First-principles data

When Mg2Ru5P3 (space group Cmc21) is calculated with r²SCAN, the unit cell volume (Z = 4) is 550.8 Å³.

We ran GGA-PBE on Zr3Fe3C (space group Fd-3m) and found that its unit cell volume is 1691 Å³, its number of formula units Z is 16 and its volume per atom is 15.10 Å³.

We ran GGA-PBE on CuAu-ordered Ga0.5Al0.5N and found that its unit cell volume is 44.80 Å³, its number of atoms in the cell is 4 and its volume per atom is 11.20 Å³.

When NaAg3ZrSe2S2 (space group Cmm2) is calculated with vdW-DF-cx, the unit cell volume (18 atoms) is 470.8 Å³.

When Mn2RhCo5B2 (space group P4/mbm) is calculated with GGA-PBE, the unit cell volume (Z = 2) is 213.6 Å³.

When Hf2Se5 (space group Cmcm) is calculated with r2SCAN+rVV10, the unit cell volume (28 atoms) is 751.0 Å³ and the volume per atom is 26.82 Å³.

When ZrNbSe4 (space group P2/m) is calculated with HSE06+D3(BJ), the unit cell volume is 129.1 Å³ and the number of atoms in the cell is 6.

When PrAgGe (space group P63mc) is calculated with r²SCAN, the unit cell volume (6 atoms) is 139.3 Å³.

We ran GGA-PBEsol on SrCa2F6 (space group P-31m) and found that its unit cell volume (Z = 1) is 149.7 Å³ and its volume per atom is 16.63 Å³.

We ran PET-OMat-S (machine-learned potential) on MoFe (space group Cmmm) and found that its unit cell volume (4 atoms) is 54.93 Å³.

When In5NAs4 (space group Imm2) is calculated with vdW-DF-C09, the unit cell volume is 515.6 Å³, the number of atoms in the cell is 20 and the volume per atom is 25.78 Å³.

We ran r2SCAN+rVV10 on CaBi2XeO4 (space group P4/mmm) and found that its unit cell volume (8 atoms) is 167.4 Å³.

We ran r2SCAN+rVV10 on CaTh2N3 (space group P-3m1) and found that its unit cell volume is 101.0 Å³, its number of formula units Z is 1 and its volume per atom is 16.83 Å³.

When ZrNi2Al5 (space group I4/mmm) is calculated with GGA-PBEsol, the unit cell volume is 229.9 Å³ and the number of formula units Z is 2.

When BaMgIn3 (space group I-4m2) is calculated with r²SCAN, the unit cell volume (Z = 2) is 294.6 Å³.

When Ta2Ru3Co3 (space group Pmmm) is calculated with LAK, the unit cell volume is 109.9 Å³ and the number of atoms in the cell is 8.

We ran Tersoff (force field) on R8 germanium (space group R-3) and found that its unit cell volume (hexagonal axes) is 502.0 Å³, its number of atoms in the cell is 24 and its volume per atom is 20.92 Å³.

When C7H8O9PbS (space group P-1) is calculated with r2SCAN+rVV10, the unit cell volume is 509.1 Å³ and the number of atoms in the cell is 52.

We ran r2SCAN+rVV10 on Cs2AuTaS4 (space group C2) and found that its unit cell volume (Z = 2) is 503.8 Å³ and its volume per atom is 31.49 Å³.

We ran r²SCAN on Ta5Al3C (space group P63/mcm) and found that its unit cell volume (Z = 2) is 277.4 Å³.

When ordered In0.25Ga0.5Al0.25As (space group Amm2) is calculated with GGA-PBEsol, the unit cell volume is 384.5 Å³ and the number of atoms in the cell is 16.

We ran r²SCAN on MnV2Se3 (space group P63/mcm) and found that its unit cell volume (12 atoms) is 227.4 Å³ and its volume per atom is 18.95 Å³.

When spinel nickel cobalt sulfide is calculated with DFT-LDA, the unit cell volume is 759.6 Å³, the number of formula units Z is 8 and the volume per atom is 13.56 Å³.

We ran DFT-LDA on LuScB4 (space group Pmmm) and found that its unit cell volume (6 atoms) is 60.94 Å³.